Computed values

1. Ba4F4Na4S3Se (space group I4mm, no. 107): DFT (r2SCAN) cell volume V 733.5 Å³, number of formula units Z 2
2. BaTaO2N (space group Pmc21): r2SCAN+rVV10 unit cell volume (Z = 2) 139.1 Å³
3. Cd4Mg2S2Se3Te (space group C2, no. 5): PET-OMat-S (machine-learned potential) unit cell volume (24 atoms) 551.2 Å³
4. Mg4PdAg5 (space group C2/m): DFT (r2SCAN) unit-cell volume 347.4 Å³, number of formula units Z 2, volume per atom 17.37 Å³
5. ScYN2 (space group Pmmn): DFT (r2SCAN) unit-cell volume (Z = 2) 104.3 Å³
6. hexagonal B2V: MACE-MPA-0 (machine-learned potential) volume of the conventional unit cell 23.48 Å³, number of atoms in the cell 3
7. PdSn (space group Pm-3m, no. 221): DFT-PBEsol unit-cell volume 36.36 Å³, number of atoms in the cell 2
8. InSbSe2Te (space group Cm, no. 8): HSE06+D3(BJ) cell volume V 530.9 Å³, number of atoms in the cell 20, volume per atom 26.54 Å³
9. Na3Mn2VO8 (space group P-3m1): PBE+U unit cell volume (14 atoms) 179.2 Å³
10. Cl3KMn (space group P2_1/m, no. 11): DFT (r2SCAN) (remark: not the ground state) unit cell volume 308.4 Å³, number of atoms in the cell 10
11. AlFe3GaRe3 (space group Fmmm, no. 69): DFT (r2SCAN) volume of the conventional unit cell (64 atoms) 863.6 Å³
12. AgAlSeSiTe3 (space group P1, no. 1): DFT-PBEsol volume of the conventional unit cell 197.1 Å³, number of atoms in the cell 7